{"compound": "CaLuO4B", "space_group": "Pnma, #62", "method": "DFT-r2SCAN", "heat capacity at 50 K and constant volume [J/(mol K)]": 18.9, "heat capacity at 100 K and constant volume [J/(mol K)]": 52.5, "heat capacity at 200 K and constant volume [J/(mol K)]": 97.3, "heat capacity at 298 K and constant volume [J/(mol K)]": 121.8, "heat capacity at 600 K and constant volume [J/(mol K)]": 154.0, "heat capacity at 1000 K and constant volume [J/(mol K)]": 165.9}
{"compound": "Y4SeS3", "space_group": "Pm-3m", "method": "DFT-r2SCAN", "energy above the convex hull [meV per atom]": 31, "cohesive energy (E_coh) [eV per atom]": 5.66, "total density of states (TDOS) at E_F [per eV per atom]": 0.46, "band-structure Sommerfeld coefficient γ_band [mJ/(mol K²)]": 8.56, "calculated density [g/cc]": 5.05}
{"compound": "InSr3O", "space_group": "C2/m, #12", "method": "r2SCAN+rVV10", "energy above the convex hull [meV per atom]": 127, "cohesive energy (E_coh) [eV per atom]": 3.63, "total density of states (TDOS) at E_F [per eV per atom]": 0.32, "band-structure Sommerfeld coefficient γ_band [mJ/(mol K²)]": 3.80, "calculated density [g/cc]": 4.05}
{"compound": "Ga7Ge2", "space_group": "P-1, #2", "method": "PET-MAD, harmonic, on a structure that the potential relaxed and DFT didn't", "upper-to-lower edge frequency ratio of the lowest phonon band gap (machine-learning potential, 1 if no gap)": 1, "ZPE (MLIP) [meV per atom]": 26.6, "MLIP vibrational entropy S_vib at 298 K [J/(mol K)]": 345.6}
{"compound": "Zn4Rh3Mg", "space_group": "P4/mmm, #123", "method": "DFT-r2SCAN", "energy above the convex hull [meV per atom]": 6, "cohesive energy (E_coh) [eV per atom]": 3.44, "total density of states (TDOS) at E_F [per eV per atom]": 0.25, "band-structure Sommerfeld coefficient γ_band [mJ/(mol K²)]": 4.72, "calculated density [g/cc]": 8.93}
{"compound": "Al5PtNiCo2Ru", "space_group": "Amm2, #38", "method": "PBEsol+DMFT", "electronic specific heat coefficient [mJ/(mol K²)]": 16.63}
{"compound": "AgCo4Nb3", "space_group": "C2/m, #12", "method": "PBEsol+DMFT", "electronic specific heat coefficient [mJ/(mol K²)]": 40.568}
{"compound": "Pt14CrZr", "space_group": "P4/mmm, #123", "method": "DFT-r2SCAN", "energy above the convex hull [meV per atom]": 34, "cohesive energy (E_coh) [eV per atom]": 5.91, "total density of states (TDOS) at E_F [per eV per atom]": 1.14, "band-structure Sommerfeld coefficient γ_band [mJ/(mol K²)]": 43.2, "calculated density [g/cc]": 19.31, "formation enthalpy with spin-orbit coupling [eV per atom]": -0.347}
{"compound": "ZnNb4Ti4", "space_group": "I4/mmm, #139", "method": "DFT-r2SCAN", "energy above the convex hull [meV per atom]": 27, "cohesive energy (E_coh) [eV per atom]": 5.14, "total density of states (TDOS) at E_F [per eV per atom]": 1.20, "band-structure Sommerfeld coefficient γ_band [mJ/(mol K²)]": 25.38, "calculated density [g/cc]": 6.84}
{"compound": "antifluorite Mg2Ge", "method": "PET-OMAD-S (machine-learned potential)", "directionally averaged linear coefficient of thermal expansion (CTE) at 300 K [ppm/K]": 20.59, "Grüneisen parameter at 300 K": 1.677, "heat capacity at constant pressure (300 K) [J/(mol K)]": 71.82, "entropy at 298.15 K [J/(mol K)]": 91.71, "experimental value": "linear thermal expansion coefficient = 15 10⁻⁶/K (300 K), Grüneisen parameter = 1.38 (high-temperature value, thermal expansion), heat capacity = 16.62 cal/(mol K) (298 K), standard entropy = 20.67 cal/(mol K) (298 K)"}
{"compound": "GaZn2Ir2NiZr3", "space_group": "Amm2, #38", "method": "DFT-r2SCAN", "energy above the convex hull [meV per atom]": 51, "cohesive energy (E_coh) [eV per atom]": 5.36, "total density of states (TDOS) at E_F [per eV per atom]": 0.64, "band-structure Sommerfeld coefficient γ_band [mJ/(mol K²)]": 13.59, "calculated density [g/cc]": 10.23, "formation enthalpy with spin-orbit coupling [eV per atom]": -0.718}
{"compound": "SrNiLiGa", "space_group": "R3m", "method": "PBEsol+DMFT", "electronic specific heat coefficient [mJ/(mol K²)]": 7.000}
{"compound": "AuNbS2", "space_group": "P63/mmc", "method": "DFT-r2SCAN", "energy above the convex hull [meV per atom]": 0.0, "cohesive energy (E_coh) [eV per atom]": 4.90, "total density of states (TDOS) at E_F [per eV per atom]": 0.04, "band-structure Sommerfeld coefficient γ_band [mJ/(mol K²)]": 0.40, "calculated density [g/cc]": 7.82, "formation enthalpy with spin-orbit coupling [eV per atom]": -0.946}
{"compound": "PtRhMo2", "space_group": "P4/mmm, #123", "method": "PBEsol+DMFT", "electronic specific heat coefficient [mJ/(mol K²)]": 7.928}
{"compound": "Pd2In with 2/16 substitution of Pd atoms by Co and 4/8 substitution of In atoms by Sb", "method": "DFT-r2SCAN", "remark": "it fails the test of stability", "relative volume change upon formation from the pure elements [%]": -13.47, "heat of formation [eV/atom]": -0.4067, "E_hull (compound itself excluded from the hull) [eV/atom]": 0.0688}
{"compound": "Zn4Cu4Pt", "space_group": "I4/mmm, #139", "method": "DFT-r2SCAN", "energy above the convex hull [meV per atom]": 39, "cohesive energy (E_coh) [eV per atom]": 3.21, "total density of states (TDOS) at E_F [per eV per atom]": 0.31, "band-structure Sommerfeld coefficient γ_band [mJ/(mol K²)]": 6.66, "calculated density [g/cc]": 10.23, "formation enthalpy with spin-orbit coupling [eV per atom]": -0.187}
{"compound": "PtTiZr", "space_group": "P4/nmm, #129", "method": "PBEsol+DMFT", "electronic specific heat coefficient [mJ/(mol K²)]": 4.419}
{"compound": "Al2ZnAuCa", "space_group": "I4mm, #107", "method": "DFT-r2SCAN", "energy above the convex hull [meV per atom]": 7, "cohesive energy (E_coh) [eV per atom]": 3.36, "total density of states (TDOS) at E_F [per eV per atom]": 0.37, "band-structure Sommerfeld coefficient γ_band [mJ/(mol K²)]": 4.40, "calculated density [g/cc]": 6.04, "formation enthalpy with spin-orbit coupling [eV per atom]": -0.543}
{"compound": "Ge2AsS2", "space_group": "C2/m, #12", "method": "r2SCAN+rVV10", "energy above the convex hull [meV per atom]": 197, "cohesive energy (E_coh) [eV per atom]": 3.54, "total density of states (TDOS) at E_F [per eV per atom]": 0.18, "band-structure Sommerfeld coefficient γ_band [mJ/(mol K²)]": 2.15, "calculated density [g/cc]": 3.99}
{"compound": "La4PN2", "space_group": "Cmcm", "method": "DFT-r2SCAN", "energy above the convex hull [meV per atom]": 58, "cohesive energy (E_coh) [eV per atom]": 5.46, "total density of states (TDOS) at E_F [per eV per atom]": 0.48, "band-structure Sommerfeld coefficient γ_band [mJ/(mol K²)]": 7.98, "calculated density [g/cc]": 6.50}
{"compound": "MnBi2Tl3Se6", "space_group": "C2/m, #12", "method": "r2SCAN+rVV10", "energy above the convex hull [meV per atom]": 25, "cohesive energy (E_coh) [eV per atom]": 3.19, "total density of states (TDOS) at E_F [per eV per atom]": 0.31, "band-structure Sommerfeld coefficient γ_band [mJ/(mol K²)]": 8.9, "calculated density [g/cc]": 7.92, "formation enthalpy with spin-orbit coupling [eV per atom]": -0.460}
{"compound": "GaW3", "space_group": "Pm-3n, #223", "method": "DFT-r2SCAN", "lowest ω_opt(Γ) (< 0 if imaginary) [cm-1]": 112.4, "directionally averaged linear coefficient of thermal expansion (CTE) at 300 K [ppm/K]": 5.883, "Grüneisen parameter at 300 K": 1.889, "heat capacity at constant pressure (300 K) [J/(mol K)]": 96.20, "entropy at 298.15 K [J/(mol K)]": 131.60}
{"compound": "CoS2", "space_group": "Pa-3", "method": "DFT-r2SCAN", "heat capacity at 50 K and constant volume [J/(mol K)]": 6.0, "heat capacity at 100 K and constant volume [J/(mol K)]": 27.9, "heat capacity at 200 K and constant volume [J/(mol K)]": 55.2, "heat capacity at 298 K and constant volume [J/(mol K)]": 64.8, "heat capacity at 600 K and constant volume [J/(mol K)]": 72.0, "heat capacity at 1000 K and constant volume [J/(mol K)]": 73.8, "experimental value": "heat capacity = 68.2 J/(mol K) (cattierite, 298 K)"}
{"compound": "CoMnGe", "space_group": "P3m1, #156", "method": "DFT-r2SCAN", "heat capacity at 50 K and constant volume [J/(mol K)]": 17.1, "heat capacity at 100 K and constant volume [J/(mol K)]": 43.8, "heat capacity at 200 K and constant volume [J/(mol K)]": 64.2, "heat capacity at 298 K and constant volume [J/(mol K)]": 69.6, "heat capacity at 600 K and constant volume [J/(mol K)]": 73.5, "heat capacity at 1000 K and constant volume [J/(mol K)]": 74.4}
{"compound": "Ag3Br3Cl2", "space_group": "Cm", "method": "r2SCAN+rVV10", "energy above the convex hull [meV per atom]": 38, "cohesive energy (E_coh) [eV per atom]": 2.50, "total density of states (TDOS) at E_F [per eV per atom]": 0.17, "band-structure Sommerfeld coefficient γ_band [mJ/(mol K²)]": 3.28, "calculated density [g/cc]": 4.95}
{"compound": "PdSn4 with Au on 1 of 4 Pd sites and Ga on 2 of 16 Sn sites", "method": "DFT-r2SCAN", "relative volume change upon formation from the pure elements [%]": -3.08, "heat of formation [eV/atom]": -0.195, "E_hull (compound itself excluded from the hull) [eV/atom]": 0.028}
{"compound": "Ti4CaSe8", "space_group": "R-3m, #166", "method": "DFT-r2SCAN", "energy above the convex hull [meV per atom]": 11, "cohesive energy (E_coh) [eV per atom]": 4.63, "total density of states (TDOS) at E_F [per eV per atom]": 0.52, "band-structure Sommerfeld coefficient γ_band [mJ/(mol K²)]": 16.0, "calculated density [g/cc]": 4.53}
{"compound": "AuNiTa2", "space_group": "P4mm, #99", "method": "DFT-r2SCAN", "energy above the convex hull [meV per atom]": 70, "cohesive energy (E_coh) [eV per atom]": 6.16, "total density of states (TDOS) at E_F [per eV per atom]": 0.62, "band-structure Sommerfeld coefficient γ_band [mJ/(mol K²)]": 5.80, "calculated density [g/cc]": 16.12, "formation enthalpy with spin-orbit coupling [eV per atom]": -0.186}
{"compound": "Cs4NaCd3F12", "space_group": "Im-3m", "method": "DFT-r2SCAN", "energy above the convex hull [meV per atom]": 0.0, "cohesive energy (E_coh) [eV per atom]": 3.53, "total density of states (TDOS) at E_F [per eV per atom]": 0.33, "band-structure Sommerfeld coefficient γ_band [mJ/(mol K²)]": 15.4, "calculated density [g/cc]": 5.21}
{"compound": "Cu2Pt3", "space_group": "P-3m1, #164", "method": "DFT-r2SCAN", "energy above the convex hull [meV per atom]": 31, "cohesive energy (E_coh) [eV per atom]": 5.10, "total density of states (TDOS) at E_F [per eV per atom]": 0.74, "band-structure Sommerfeld coefficient γ_band [mJ/(mol K²)]": 8.65, "calculated density [g/cc]": 16.9, "formation enthalpy with spin-orbit coupling [eV per atom]": -0.129}
{"compound": "PuOs3B2", "space_group": "P6/mmm", "method": "DFT-r2SCAN", "energy above the convex hull [meV per atom]": 34, "cohesive energy (E_coh) [eV per atom]": 6.99, "total density of states (TDOS) at E_F [per eV per atom]": 0.62, "band-structure Sommerfeld coefficient γ_band [mJ/(mol K²)]": 8.76, "calculated density [g/cc]": 17.43, "formation enthalpy with spin-orbit coupling [eV per atom]": -0.338}
{"compound": "AlCuYb", "space_group": "P-62m, #189", "method": "DFT-r2SCAN", "energy above the convex hull [meV per atom]": 1, "cohesive energy (E_coh) [eV per atom]": 3.56, "total density of states (TDOS) at E_F [per eV per atom]": 0.98, "band-structure Sommerfeld coefficient γ_band [mJ/(mol K²)]": 6.96, "calculated density [g/cc]": 7.81, "formation enthalpy with spin-orbit coupling [eV per atom]": -0.412, "experimental value": "Sommerfeld coefficient = 260.1 mJ/(mol K²)"}